Calculated properties

Calculations on zinc-blende GaP (F-43m) with r²SCAN yield a cell volume V (Z = 4) of 161.8 Å³ and a volume per atom of 20.23 Å³.
With r²SCAN, we obtain for Sr$_{2}$PdPtGa$_{4}$ (Amm2) a unit cell volume of 347.8 Å³ and a number of formula units Z of 2.
Calculations on NiPd$_{4}$Al$_{5}$ (P4/mmm) with PET-OMat-S (machine-learned potential) yield a unit cell volume (Z = 1) of 140.6 Å³.
Calculations on VAl$_{3}$C$_{3}$ (R3m) with GGA-PBEsol yield a volume of the unit cell (hexagonal axes) of 239.8 Å³ and a number of formula units Z of 3.
With r²SCAN, we obtain for Ag$_{3}$Mg$_{2}$TaO$_{6}$ (P6$_{3}$22) a unit cell volume (24 atoms) of 308.6 Å³.
With HSE06, we obtain for Y$_{4}$Fe$_{4}$B$_{3}$C (I4mm) a volume of the unit cell (Z = 2) of 378.8 Å³.
With GGA-PBEsol, we obtain for body-centered cubic palladium a cell volume of 29.49 Å³, a number of atoms in the cell of 2 and a volume per atom of 14.74 Å³.
With r2SCAN+U, we obtain for CsUNbO6 (P21/c) a unit cell volume (36 atoms) of 685.4 Å³.
With PET-OMat-S (machine-learned potential), we obtain for Ru$_{6}$CuIr$_{2}$Co$_{6}$ (Cm) (remark: not the ground state) a unit cell volume of 381.1 Å³, a number of atoms in the cell of 30 and a volume per atom of 12.70 Å³.
Calculations on SrCaSc2O5 (P21/m) with r²SCAN yield a unit cell volume (72 atoms) of 922.3 Å³ and a volume per atom of 12.81 Å³.
Calculations on epsilon-iron with GGA-PBEsol yield a cell volume of 19.92 Å³ and a number of atoms in the cell of 2.
Calculations on NaZnO4 (P2/m) with PET-OMat-S (machine-learned potential) yield a cell volume V of 68.13 Å³, a number of formula units Z of 1 and a volume per atom of 11.35 Å³.
Calculations on NbRu$_{3}$ (P6$_{3}$/mmc) with r²SCAN yield a volume of the conventional unit cell of 116.2 Å³, a number of atoms in the cell of 8 and a volume per atom of 14.52 Å³.
Calculations on Sc2SnTeSe4 (P1) with GGA-PBEsol yield a cell volume of 243.2 Å³, a number of formula units Z of 1 and a volume per atom of 30.40 Å³.
Calculations on CaPd$_{2}$PSb (I4mm) with MACE-MPA-0 (machine-learned potential) yield a conventional cell volume (Z = 2) of 199.7 Å³.
Calculations on tantalum pentaiodide (TaI$_{5}$) (P-1) with r2SCAN+rVV10 yield a volume of the conventional unit cell (12 atoms) of 466.6 Å³.